Calculated properties

| Crystal | Symmetry | System | Theory | Remark | Result | experiment |
|---|---|---|---|---|---|---|
| Ti3O2 (titanium oxide) | R-3c | - | DFT-r2SCAN | - | hull distance 55 meV per atom; crystal binding energy relative to isolated atoms 6.21 eV per atom; DOS at EF 0.25 per eV per atom; γ_band 2.95 mJ/(mol K²); density 5.25 g/cm3 | - |
| MgWO4 (magnesium tungsten oxide) | Pbcn | - | DFT-r2SCAN | - | phonon contribution to the entropy (T = 50 K) 5.4 J/(mol K); phonon contribution to the entropy (T = 100 K) 22.2 J/(mol K); phonon contribution to the entropy (T = 200 K) 64.2 J/(mol K); phonon contribution to the entropy (T = 298 K) 103.2 J/(mol K); phonon contribution to the entropy (T = 600 K) 189.6 J/(mol K); phonon contribution to the entropy (T = 1000 K) 261.6 J/(mol K) | MgWO4 (monoclinic, P2/c): standard entropy 101 J/(mol K) (298 K) |
| intermetallic BaPd2Sn2 | P4/nmm | - | DFT-r2SCAN | - | hull distance 0.0 meV per atom; crystal binding energy relative to isolated atoms 4.10 eV per atom; DOS at EF 0.52 per eV per atom; γ_band 6.10 mJ/(mol K²); density 7.95 g/cm3; ΔEf with SOC -0.745 eV per atom | - |
| intermetallic Y6Fe2Ga | Immm | - | DFT-r2SCAN | - | hull distance 67 meV per atom; crystal binding energy relative to isolated atoms 4.22 eV per atom; DOS at EF 0.70 per eV per atom; γ_band 14.76 mJ/(mol K²); density 5.17 g/cm3 | - |
| LiInMo3O8 (lithium indium molybdenum oxide) | P3m1 | - | r2SCAN+U | - | phonon contribution to the entropy (T = 50 K) 8 J/(mol K); phonon contribution to the entropy (T = 100 K) 36 J/(mol K); phonon contribution to the entropy (T = 200 K) 118 J/(mol K); phonon contribution to the entropy (T = 298 K) 199 J/(mol K); phonon contribution to the entropy (T = 600 K) 386 J/(mol K); phonon contribution to the entropy (T = 1000 K) 542 J/(mol K) | - |
| Hf4Zr2FeAs2 (hafnium zirconium iron arsenide) | Amm2 | - | PBEsol+DMFT | - | Sommerfeld constant 22.500 mJ/(mol K²) | - |
| Hf2Nb2CN3 | Pmmm | - | DFT-PBEsol | - | lowest zone-center optical phonon frequency (negative if imaginary) 114.8 cm⁻¹; orientation-averaged linear thermal expansion coefficient αL(300 K) 5.650 10⁻⁶/K; mode-averaged Grüneisen parameter at T = 300 K 1.727; molar heat capacity at constant pressure and 300 K 158.00 J/(mol K); entropy at 298.15 K 168.08 J/(mol K) | - |
| Sr6UO8 (strontium uranium oxide) | Fm-3m | - | r2SCAN+U | - | Cv(50 K) 74 J/(mol K); Cv(100 K) 180 J/(mol K); Cv(200 K) 291 J/(mol K); Cv(298 K) 332 J/(mol K); Cv(600 K) 363 J/(mol K); Cv(1000 K) 370 J/(mol K) | - |
| Ba6N3HCl2 | P-3m1 | - | r2SCAN+rVV10 | - | Cv(50 K) 120 J/(mol K); Cv(100 K) 202 J/(mol K); Cv(200 K) 256 J/(mol K); Cv(298 K) 275 J/(mol K); Cv(600 K) 293 J/(mol K); Cv(1000 K) 296 J/(mol K) | - |
| PdAuIn2 | P-3m1 | - | DFT-r2SCAN | - | hull distance 14 meV per atom; crystal binding energy relative to isolated atoms 3.49 eV per atom; DOS at EF 0.39 per eV per atom; γ_band 3.72 mJ/(mol K²); density 10.4 g/cm3; ΔEf with SOC -0.420 eV per atom | - |
| GdYCuO4 (gadolinium yttrium copper oxide) | Cmcm | - | PBEsol+DMFT | - | Sommerfeld constant 3.738 mJ/(mol K²) | - |
| intermetallic Zr6AuAl | P4/mmm | - | DFT-r2SCAN | - | hull distance 47 meV per atom; crystal binding energy relative to isolated atoms 5.44 eV per atom; DOS at EF 0.81 per eV per atom; γ_band 15.20 mJ/(mol K²); density 7.66 g/cm3; ΔEf with SOC -0.308 eV per atom | - |
| intermetallic Mg2Hf2Ti | I4/mmm | - | PBEsol+DMFT | - | Sommerfeld constant 9.135 mJ/(mol K²) | - |
| TiCo2As2 (titanium cobalt arsenide) | P-3m1 | +1% uniaxial deformation along [1-100] | PBEsol+DMFT | - | Sommerfeld constant 14.320 mJ/(mol K²) | - |
| K2MgSnTe4 (potassium magnesium tin telluride) | I-42m | - | r2SCAN+rVV10 | - | Cv(50 K) 101.6 J/(mol K); Cv(100 K) 157.6 J/(mol K); Cv(200 K) 186.4 J/(mol K); Cv(298 K) 193.6 J/(mol K); Cv(600 K) 197.6 J/(mol K); Cv(1000 K) 199.2 J/(mol K) | - |
| SrTi2O5 (strontium titanium oxide) | Cmcm | - | DFT-r2SCAN | - | Cv(50 K) 23.2 J/(mol K); Cv(100 K) 60.8 J/(mol K); Cv(200 K) 121.6 J/(mol K); Cv(298 K) 153.6 J/(mol K); Cv(600 K) 185.6 J/(mol K); Cv(1000 K) 194.4 J/(mol K) | - |
| intermetallic NbMnRuGa | F-43m | -4.5% (001) biaxial strain | PBEsol+DMFT | - | Sommerfeld constant 20.796 mJ/(mol K²) | - |
| Ti2Sn | P63/mmc | - | DFT-r2SCAN | - | lowest zone-center optical phonon frequency (negative if imaginary) 77.55 cm⁻¹; orientation-averaged linear thermal expansion coefficient αL(300 K) 10.36 10⁻⁶/K; α⊥c(300 K) 8.649 10⁻⁶/K; linear thermal expansion coefficient parallel to the c axis at 300 K 13.77 10⁻⁶/K; mode-averaged Grüneisen parameter at T = 300 K 1.768; molar heat capacity at constant pressure and 300 K 72.21 J/(mol K) | - |
| intermetallic Ca6ZnIn5 | Cmmm | - | DFT-r2SCAN | - | hull distance 15 meV per atom; crystal binding energy relative to isolated atoms 2.69 eV per atom; DOS at EF 0.43 per eV per atom; γ_band 12.2 mJ/(mol K²); density 4.39 g/cm3 | - |
| intermetallic Ir2Cu3 | R-3m | - | DFT-r2SCAN | - | hull distance 69 meV per atom; crystal binding energy relative to isolated atoms 5.12 eV per atom; DOS at EF 0.71 per eV per atom; γ_band 8.45 mJ/(mol K²); density 14.86 g/cm3; ΔEf with SOC 0.052 eV per atom | - |
| PtTe5 (platinum telluride) | Cmmm | - | r2SCAN+rVV10 | - | hull distance 80 meV per atom; crystal binding energy relative to isolated atoms 3.24 eV per atom; DOS at EF 0.24 per eV per atom; γ_band 3.42 mJ/(mol K²); density 7.70 g/cm3; ΔEf with SOC -0.113 eV per atom | - |
| intermetallic V12FeSn3 | Pmmm | - | DFT-r2SCAN | - | hull distance 61 meV per atom; crystal binding energy relative to isolated atoms 4.48 eV per atom; DOS at EF 1.02 per eV per atom; γ_band 38.6 mJ/(mol K²); density 7.35 g/cm3; ΔEf with SOC -0.071 eV per atom | - |
| intermetallic Mn3Co | Pm-3m | - | DFT-r2SCAN | doubtful | lowest zone-center optical phonon frequency (negative if imaginary) 124.1 cm⁻¹; orientation-averaged linear thermal expansion coefficient αL(300 K) 9.092 10⁻⁶/K; mode-averaged Grüneisen parameter at T = 300 K 2.186; molar heat capacity at constant pressure and 300 K 96.72 J/(mol K); entropy at 298.15 K 109.60 J/(mol K) | - |
| Ti4Fe3Ni | Pmmm | - | DFT-r2SCAN | - | hull distance 17 meV per atom; crystal binding energy relative to isolated atoms 4.93 eV per atom; DOS at EF 0.54 per eV per atom; γ_band 10.16 mJ/(mol K²); density 6.54 g/cm3 | - |
| V2W5Mo5 | C2/m | - | DFT-r2SCAN | - | hull distance 12 meV per atom; crystal binding energy relative to isolated atoms 6.51 eV per atom; DOS at EF 0.44 per eV per atom; γ_band 12.4 mJ/(mol K²); density 13.55 g/cm3; ΔEf with SOC -0.060 eV per atom | - |
| V3PdN | Pm-3m | - | PBEsol+DMFT | - | Sommerfeld constant 17.965 mJ/(mol K²) | - |
| AuIn2 with Pt on 3 of 7 Au sites | - | - | DFT-r2SCAN | - | volume change on formation from the elements -1.15 %; heat of formation -0.448 eV/atom; E_hull (compound itself excluded from the hull) -0.0087 eV/atom | - |
| Ti5In2C3 | R-3m | - | DFT-r2SCAN | - | hull distance 1 meV per atom; crystal binding energy relative to isolated atoms 5.96 eV per atom; DOS at EF 0.28 per eV per atom; γ_band 6.7 mJ/(mol K²); density 5.98 g/cm3 | - |
| Na4AgF5 (sodium silver fluoride) | Immm | - | r2SCAN, harmonic, at constant volume | - | harmonic heat capacity at 298 K by r2SCAN 228 J/(mol K) | - |
| LuZrRu2 | Fm-3m | - | PET-OMAD-S (machine-learned potential) | - | orientation-averaged linear thermal expansion coefficient αL(300 K) 8.368 10⁻⁶/K; mode-averaged Grüneisen parameter at T = 300 K 1.742; molar heat capacity at constant pressure and 300 K 96.68 J/(mol K); entropy at 298.15 K 139.96 J/(mol K) | - |
| Mn2WGe | Pmmm | - | DFT-r2SCAN | - | hull distance 199 meV per atom; crystal binding energy relative to isolated atoms 4.51 eV per atom; DOS at EF 0.49 per eV per atom; γ_band 4.56 mJ/(mol K²); density 10.92 g/cm3; ΔEf with SOC 0.069 eV per atom | - |
| PdPtBi2O8 (palladium platinum bismuth oxide) | P2/m | - | PBEsol+DMFT | - | Sommerfeld constant 11.87 mJ/(mol K²) | - |